Computed values

CdS [R3m] by DFT-HSE06 -> electronic permittivity 5.11, refractive index 2.26, birefringence 0.010, reflectance below the gap 0.150, electronic polarisability 6.91 Å³ per formula unit [expt.: CdS (P63mc): electronic permittivity 5.32, size of the birefringence 0.018 (single crystal, at 650 nm); CdS (wurtzite, P63mc): refractive index 2.506 (at 589 nm, 293 K)]
P63/mmc Al5C3N(0001) on F-43m GaAs(110) by r²SCAN+rVV10 -> work of separation 0.404 J/m², shortest distance across 2.16 Å, interface dipole -0.662 eV